Simulation summary

We ran DFT (r2SCAN) on RbKNa2Li12Si4O16 [I4/m] and found that its E above hull is 0.0 meV per atom, its energy of cohesion is 4.92 eV per atom and its mass density is 2.74 g cm⁻³.